First-principles data

rhombohedral BaRa2Ga3Si3H3 (#146), constrained to the BaRa2Al3Si3H3 lattice
functional: DFT-r2SCAN
G_VRH: 37.66 GPa
Young's modulus (Voigt–Reuss–Hill average): 88.73 GPa
elastic tensor component C11: 111.5 GPa
elastic tensor component C12: 17.94 GPa
elastic tensor component C13: 22.82 GPa

orthorhombic TaNbW6 (#65)
functional: DFT-HSE06
remark: doubtful: it includes the strain energy of another functional's geometry
formation energy from the elements: -0.08 eV atom⁻¹

orthorhombic La2MgAl2 (#65)
functional: DFT-r2SCAN
EFG tensor eigenvalue V_zz for La: 5.17 ×10²¹ V/m²
asymmetry parameter of the electric field gradient at La: 0.09
magnitude of C_Q(La): 25.7 MHz
frequency of the uppermost La NQR line: 5.51 MHz
EFG tensor eigenvalue V_zz for Mg: -0.44 ×10²¹ V/m²
asymmetry parameter of the electric field gradient at Mg: 0.61

tetragonal KLi2VO4 (#121)
functional: HSE06+BSE
binding energy of the lowest zero-momentum exciton: 2.526 eV
energy of the first bright exciton: 3.489 eV
refractive index n at 589 nm with electron-hole interaction: 1.845

rhombohedral Sr2Ga6O9S2 (#155)
functional: r2SCANh
calculated band gap: 4.18 eV

C7H7NO2S4 (P21/c), at 3 GPa
functional: DD-RSH-CAM
calculated band gap: 2.96 eV

orthorhombic SrNi4C2 (#65)
functional: DFT-r2SCAN
mean imaginary part of the interband dielectric function from 800 to 2500 nm: 35

monoclinic Zr2Mo4C3As3 (#15)
functional: DFT-r2SCAN
occupied As 4s band center relative to the Fermi level: -11.77 eV
4p-projected electron count per As site in the occupied bands: 3.6
occupied As 4p band center relative to the Fermi level: -3.89 eV